Computed values

rhombohedral Pb$_5$S$_3$Se$_2$ in R-3m, no. 166, under uniaxial strain of -1.5% in the [0001] direction by SevenNet-l3i5 (machine-learned potential) => lowest optical phonon at the zone centre (negative if imaginary) 20.00 cm⁻¹
triclinic BiSbCl$_6$ in P1, no. 1 by r²SCAN+rVV10 => mean Bader basin volume (Bi) 21.9 Å³, mean Bader basin volume (Sb) 21.5 Å³, mean Bader basin volume (Cl) 31.2 Å³
tetragonal AuInTe$_2$ in I-42m, no. 121 by r²SCAN => refractive indices for light polarised (across c) 2.995, refractive indices for light polarised (along c) 2.799 [experiment: AuInTe2 (amorphous): refractive index = 3.8 (film, at 650 nm)]
monoclinic Y$_4$NiGa in P2$_1$/m, no. 11 by r²SCAN => quadrupole coupling size (Ga) 13.2 MHz, highest NQR line (Ga) 7.14 MHz
Zr5Co2Ir in I4/mcm by r²SCAN => reflectance (450 nm) 54 %, reflectance (550 nm) 56 %, reflectance (633 nm) 59 %, reflectance (650 nm) 59 %
tetragonal YZrSn in P4/nmm, no. 129 by r²SCAN => shear modulus 38 GPa, Young's modulus 99 GPa
tetragonal NpNiSi$_3$ in I4mm, no. 107 by r²SCAN => electrons per atom (filled shells, Si 3p) 2.6, band centre from the Fermi level (filled shells, Si 3p) -4.39 eV
monoclinic cesium dihydrogen phosphate in P2$_1$/m, no. 11 by r²SCAN+D4, Reuss's bound, as under hydrostatic pressure => bulk modulus 23 GPa
RhIrPt2 in Pmm2 by r²SCAN => field gradient Vzz (Rh) 0.28 ×10²¹ V/m²
tetragonal In$_3$Sn in I4/mmm, no. 139 by r²SCAN => interband ε2 (3 eV) 5.6, interband ε2 (5 eV) 1.2
Ta2Si in P-3m1 by HSE06 => lowest optical phonon at the zone centre (negative if imaginary) 116.2 cm⁻¹
rhombohedral Ti$_2$GaN in R-3m, no. 166, +2.25% shear, axes [1-100] and [0001] by LDA => density of states within about 0.2 eV of the Fermi level 0.408 states/eV per atom, mean Fermi velocity 3.366 10⁵ m/s, energy relative to the unstrained cell 2.208 meV/atom, shear stress 2.577 GPa
trigonal Nb$_3$V$_8$In in P3m1, no. 156 by r²SCAN => electrons per atom (filled shells, In 5p) 2.7, band centre from the Fermi level (filled shells, In 5p) -2.82 eV
orthorhombic In$_2$RhS$_4$ in Imma, no. 74 by r²SCAN => mean Bader charge (In) 1.28 e, mean Bader charge (Rh) 0.58 e, mean Bader charge (S) -0.78 e
Cd4Zn2SSe5 in P3m1 by PBEsol+D3(BJ) (remark: doubtful: it includes the strain energy of another functional's geometry) => formation energy -0.49 eV/atom
orthorhombic NiCu$_2$Sn in Amm2, no. 38, using the AgCu$_2$Sn cell parameters by AM05 => density of states within about 0.2 eV of the Fermi level 0.557 states/eV per atom
Ru2CrSn in Fm-3m by r²SCAN => interband ε2 (3 eV) 23, interband ε2 (5 eV) 7.2
GaSb(110) [F-43m]/CdZnTe$_2$(112) [P-4m2] [zincblende (110)] by r²SCAN+rVV10 with dielectric-dependent hybrid r²SCAN band edges (remark: not checked against measurements) => valence offset (film less substrate) 0.82 eV, conduction offset (film less substrate) -0.41 eV
hexagonal Ni$_3$Sn in P6$_3$/mmc, no. 194, Li on the Sn site, site fraction 1/6 by LDA => density of states within about 0.4 eV of the Fermi level 1.108 states/eV per atom
triclinic PbC$_2$O$_4$ (lead oxalate) in P-1, no. 2 by r²SCAN+rVV10 (remark: without LO-TO splitting) => highest zone-center phonon 1614 cm-1
hexagonal BaAu$_5$ in P6/mmm, no. 191 by r²SCAN+D3(BJ)-ATM => density of states within about 0.4 eV of the Fermi level 0.396 states/eV per atom
monoclinic MgThBr$_6$ in C2/m, no. 12 by r²SCAN+D3(BJ) => hole mass (harmonic mean over directions) 1.560 m_e
orthorhombic BaCaV$_2$O$_7$ in Pnma, no. 62, (100) facet, O-terminated, with Ba beneath, from the bulk band edges by HSE06 => surface ionization energy 7.51 eV
β-SrCN2 in R-3m, Sr vacancy, in the growth that favours it most by r²SCAN with HSE06 band edges (remark: further charges may be stable) => formation energy with Fermi level at valence band top (charge 0) 5.80 eV, formation energy with Fermi level at valence band top (charge -1) 6.52 eV, formation energy with Fermi level at valence band top (charge -2) 8.35 eV
PtAl8 in I4/mmm by r²SCAN => unscreened plasma energy of free electrons 7.87 eV, least unscreened plasma energy over polarisations 7.19 eV, lowest plasmon 16.90 eV, plasmonic quality −ε1/ε2 at 633 nm 1.1, sunlight absorbed by an opaque piece 19 %, daylight through a 10 nm film 12 %
Sr3CaRhO6 in R-3c by r²SCAN => nearest neighbours (Rh–O) 2.03 Å, nearest neighbours (Ca–O) 2.33 Å, nearest neighbours (Sr–O) 2.55 Å
tetragonal Rb$_4$IrO$_4$ in I4/m, no. 87 by r²SCAN => energy above hull 7 meV/atom, cohesive energy 3.72 eV/atom, density 5.28 g/cm³, formation energy with spin-orbit coupling -1.341 eV/atom
tetragonal CsMnSb in P4/nmm, no. 129 by r²SCAN+rVV10 and PBEsol+U => highest polar longitudinal frequency 192 cm-1
C3H4N3ORbS3 in P-1, #2 by r²SCAN+rVV10 => shear modulus 7.8 GPa, Young's modulus 20.6 GPa, Poisson ratio 0.32, density 2.22 g/cm³, hydrostatic bulk modulus 16.8 GPa, universal anisotropy index 4.4
CrSBr(001) [Pmmn]/AgAlS$_2$(101) [I-42d] by r²SCAN+rVV10 with HSE06 band edges => valence offset (film less substrate) -0.29 eV, conduction offset (film less substrate) -1.75 eV
cubic Nb$_6$AlSn in Pm-3, no. 200, (312) facet by r²SCAN => surface energy 2.14 J/m2
rhombohedral Zr$_3$VTe$_8$ in R-3m, no. 166, 2D form, 1 layer thick by HISS => magnetic moment 0.14 μB/atom